r2SCAN run on YCo9Ge4 (I4/mcm) finished: magnetisation = 0.76 T, spin polarisation at Fermi level = -13 %
r2SCAN run on TiCuSi2 (P4/nmm) finished: unscreened plasma energy of free electrons = 4.16 eV, least unscreened plasma energy over polarisations = 3.71 eV, lowest plasmon = 18.94 eV, sunlight absorbed by an opaque piece = 45 %, daylight through a 10 nm film = 22 %, width of hyperbolic range = 0.00 eV